Simulation summary

Crystal & Space group & Case & Method & Remark & Result \\
\hline
orthorhombic TmNiC2 & Amm2, #38 & (100) facet, outermost layer NiC2, subsurface Tm & r²SCAN & - & work function 5.34 eV \\
Re/ZnSe(110) contact & - & - & r²SCAN & - & interface energy 1.88 J/m² \\
Li3FeSi2O7 & P63 & - & r2SCAN, at 0 K, by one route & - & spontaneous polarisation 5.4 μC/cm² \\
tetragonal HgGaTe2 & I4/mcm, #140 & - & HSE & doubtful: it includes the strain energy of another functional's geometry & energy of formation -0.16 eV/atom \\
orthorhombic WCo2 & Immm, #71 & - & PBEsol+SOC & - & net moment 0.28 μB/atom \\
In0.3125Ga0.6875As0.1875Sb0.8125/In0.125Al0.875As0.1875Sb0.8125 heterojunction, (001) orientation, at the in-plane lattice constant of GaSb & - & - & HSE06 with spin–orbit coupling & - & electron barrier from the first layer into the second 0.763 eV; hole barrier from the first layer into the second 0.430 eV; calculated first layer's gap 0.292 eV; calculated second layer's gap 1.49 eV \\
Ti4Rh5Cu & P4/mmm & - & r²SCAN & - & colour CIELAB (L*) 76; colour CIELAB (a*) 1; colour CIELAB (b*) -2; colour CIELAB (C*) 2 \\
orthorhombic Sc3CrB7 & Cmcm, #63 & - & r²SCAN & - & elastic constant (C44) 212 GPa; elastic constant (C55) 210 GPa; elastic constant (C66) 197 GPa \\
bismuthinite (Bi2S3) & - & Sn at the Bi position, 4c lattice site at (0.01, 0.25, 0.17) in reduced coordinates & r2SCAN+rVV10 with HSE06 band edges & further charges may be stable & transition level above valence band (+1/-1) 0.99 eV; transition level below conduction band (+1/-1) 1.00 eV \\
cubic ordered Mg0.125Cd0.875Te & F-43m, #216 & vacant Cd site, 4b position, fractional coordinates 0.5, 0.5, 0.5, optimal growth conditions for forming the defect & r2SCAN+rVV10 with HSE06 band edges & further charges may be stable & formation energy with Fermi level at valence band top (charge +4) 2.32 eV; formation energy with Fermi level at valence band top (charge +3) 1.76 eV; formation energy with Fermi level at valence band top (charge +2) 1.57 eV; formation energy with Fermi level at valence band top (charge +1) 2.63 eV; formation energy with Fermi level at valence band top (charge 0) 2.04 eV; formation energy with Fermi level at valence band top (charge -1) 2.24 eV \\
Al/AlGaAs2(110) contact & - & - & r2SCAN with HSE06 band edges & this method failed a lab check: a barrier's change between two contacts on one III–V crystal; this method failed a lab check: a barrier's change between two nitrides or other such compounds on Si or Ge & electron barrier 0.951 eV; hole barrier 0.788 eV \\
AlB2-type YSi2(10-10) grown on Bi2TeO6(111) & - & - & r2SCAN+rVV10 & - & shortest distance across 1.64 Å; interface dipole 0.85 eV \\
orthorhombic Mn3B4 & Immm, #71 & -1% isotropic strain within the (010) plane & GGA-PBEsol & - & net moment 0.62 μB/atom \\
cubic MoFe4Rh & F-43m, #216 & - & r2SCAN with spin–orbit coupling & - & orbital moments (spins along a, Mo) -0.037 μB; orbital moments (spins along a, Fe) 0.063 μB; orbital moments (spins along a, Rh) 0.063 μB \\
triclinic VP2O4Cl7 & P-1, #2 & - & r2SCAN+rVV10 & - & electron mass (along c) 4.6 m_e; electron mass (at 14° from a) 49 m_e \\
tetragonal Ti2ZrRh & P4/mmm, #123 & - & r²SCAN & - & energy of formation -0.42 eV/atom \\
cubic ordered In1.5Ga0.5O3 & Ia-3, #206 & Ge interstitial defect & a hydrogen-like model (on r2SCAN's band mass) & a hydrogen-like estimate & defect's donor level, below the conduction-band bottom 0.02 eV \\
Ag5SiTe6 & C2/m & - & r2SCAN+rVV10 & - & energy of formation -0.02 eV/atom \\
triclinic Co(SO4)F & P-1, #2 & - & r2SCAN+U & - & elastic constant (C24) 16.3 GPa; elastic constant (C25) 0.5 GPa; elastic constant (C26) 2.5 GPa; elastic constant (C34) -11.6 GPa; elastic constant (C35) 2.4 GPa; elastic constant (C36) -4.9 GPa \\
Sr2InF7 & P21/c & - & r²SCAN & - & shear modulus 36 GPa; Young's modulus 94 GPa \\
Sr6AsP2N & P21/c & - & r2SCAN+rVV10 & - & calculated least direct gap 1.19 eV \\
MgBeO2 & Pna21 & - & r²SCAN & - & largest shear thickness coupling k2 17.8 %; largest clamped film e31f 1.59 C/m²; largest harvesting figure 31.8 GPa \\
cubic Cd3BeSe4 & P-43m, #215 & Se on the Cd site, growth conditions most conducive to defect formation & r2SCAN+rVV10 with HSE06 band edges & - & formation energy with Fermi level in mid gap 1.31 eV \\
rhombohedral Fe7Co & R-3m, #166 & neutral vacant Fe site (site 3 of 4), supercell of 32 atoms & GGA-PBEsol & - & density of states within about 0.4 eV of the Fermi level 0.911 states/eV per atom; spin polarisation near the Fermi level 18.86 %; net spin moment of the cell 68.4 μB; largest spin moment on one atom 2.599 μB \\
trigonal Sr3Fe2PtO9 & P-3m1, #164 & - & HSE & - & sizes of the largest moments within atomic spheres (Fe) 3.69 μB; sizes of the largest moments within atomic spheres (Pt) 0.37 μB; sizes of the largest moments within atomic spheres (O) 0.15 μB \\
Ce4US5 & I4/m & - & r²SCAN & - & net moment 0.00 μB/atom \\
monoclinic Ba2Pd2In & C2/c, #15 & - & r²SCAN & - & colour CIELAB (L*) 76; colour CIELAB (b*) 6; colour CIELAB (C*) 8 \\
V6CO2 & P-31m & - & r²SCAN & - & bulk modulus 251 GPa \\
monoclinic Ca2AgP & P2_1/m, #11 & - & r²SCAN & - & field gradient Vzz (Ag) 15.8 ×10²¹ V/m²; field gradient's asymmetry (Ag) 0.59; field gradient Vzz (P) -1.01 ×10²¹ V/m²; field gradient's asymmetry (P) 0.59 \\
Mo(110) on top of LaAlO3(10−14) & - & - & r2SCAN+rVV10 with HSE06 band edges & - & electron barrier 1.28 eV \\
tetragonal Ba3PtO4 & I4/mmm, #139 & - & optB88-vdW & - & calculated smallest direct gap 1.935 eV \\
tetragonal Ga4GeSb2Se & I-42m, #121 & hole-type charge carriers & r2SCAN with spin–orbit coupling & The undoped crystal's own electrons and holes change the coefficient by 10 μV/K or more up to 10¹⁹ per cm³ at 600 K and up to 10¹⁹ at 900 K, and the second set's often at heavier doping and lower temperature too. Those values, of which some even have their sign reversed, hang on the gap, and on giving electrons and holes the same relaxation time. r2SCAN usually makes a gap too narrow. HSE06 gives these bands a gap of 0.58 eV & highest power factor over relaxation time (300 K) 6.7 ×10¹⁰ W/(m K² s); highest power factor over relaxation time (600 K) 24 ×10¹⁰ W/(m K² s); highest power factor over relaxation time (900 K) 48 ×10¹⁰ W/(m K² s) \\